First-principles data

thortveitite-type Mg2As2O7 (space group C2/m), +1% uniaxial strain along [010]
functional: HSE06
electron band mass: 0.41 m_0

orthorhombic strontium cadmium phosphide Sr2CdP2 (space group Cmc21)
functional: PET-MAD-S 1.6 (machine-learned potential)
cell volume per atom: 27.0 A^3/atom

rhombohedral GaSnSbTe4 (space group R3m)
functional: rVV10
calculated band gap Eg: 0.00 eV

Rh7Bi (space group Fm-3m)
functional: r2SCAN
EFG Vzz (Bi): 0.00 ×10²¹ V/m²

YAlS3 (space group Pnma), (100) surface, ending in 2 S over Y, from the bulk band edges
functional: r2SCAN
E_vac − E_VBM: 6.35 eV

tetragonal Ti-Co-Pd-Sn compound TiCoPdSn (space group I-4m2)
functional: r2SCAN
Co quadrupolar coupling constant CQ (absolute value): 13.2 MHz
highest ν_NQR(Co): 2.84 MHz
EFG Vzz (Pd): 1.11 ×10²¹ V/m²
quadrupole asymmetry parameter for palladium: 0.00
Pd quadrupolar coupling constant CQ (absolute value): 17.7 MHz
highest ν_NQR(Pd): 5.31 MHz

Sr3Ni2Cu2Sb4 (space group P-3m1)
functional: r2SCAN+rVV10
ΔHf: -0.63 eV per atom

monoclinic AlSbSe4 (space group C2/m), 600 K
functional: r2SCAN+rVV10
cubic-to-harmonic force ratio in percent at classical thermal displacements: 26
percentage of the inverse lifetime of heat-carrying phonons due to four-phonon collisions: 10
tunnelling contribution as a percentage of thermal conductivity: 4

Mo3Zn3N (space group Fd-3m)
functional: Boltzmann equation in r2SCAN
remark: without scattering by electrons; metallic, and in good metals electrons carry most of the heat; the lattice part leaves out scattering by electrons, so may be too high
max/min LTC anisotropy at 300 K (DFT-r2SCAN + BTE): 1.00
r2SCAN BTE phonon thermal conductivity κph in the direction of poorest heat conduction at 300 K: 8.92 W/mK
average κL at 300 K (BTE, r2SCAN): 8.92 W/mK
r²SCAN κl,avg at T = 300 K and grain size d = 20 nm: 3.07 W/mK

Mg2GaSi (space group Amm2), -1.5% uniaxial strain along [100]
functional: HSE06
wavenumber of the lowest-lying optical phonon at the Brillouin zone centre (negative if imaginary): 128.1 cm⁻¹

orthorhombic Ni-Rh-Ir compound Ni4Rh3Ir4 (space group Immm)
functional: r2SCAN
average volume of nickel atoms by Bader partitioning: 10.0 Å^3
average volume of rhodium atoms by Bader partitioning: 13.7 Å^3
average volume of iridium atoms by Bader partitioning: 15.0 Å^3

(010)-oriented triclinic SrCaCo(PO4)2 surface (space group P-1), top layer O, then O (out of PO), half a plane of O, P (out of PO) and Co, from the bulk band edges
functional: r2SCAN+U
conduction band minimum below the vacuum level: 3.26 eV